[r2SCAN+rVV10 shifted to the HSE06 gap] BaPrCuTe3 in No. 63 (remark: 4f levels left out): calculated offset of the absorption onset above the band gap = 0.60 eV, direct optical absorption onset E_onset at 10 μm⁻¹ = 2.75 eV, absorption coefficient at 589 nm from direct transitions = 3.6 per μm, ideal solar cell efficiency for a 0.5 μm thick absorber with direct absorption only = 17.4 %
[r2SCAN+rVV10 shifted to the HSE06 gap] C12H12CdI2N6 in P-1: calculated offset of the absorption onset above the band gap = 0.53 eV, direct optical absorption onset E_onset at 10 μm⁻¹ = 3.09 eV, absorption coefficient at 589 nm from direct transitions = 0.00 per μm, ideal solar cell efficiency for a 0.5 μm thick absorber with direct absorption only = 8.3 %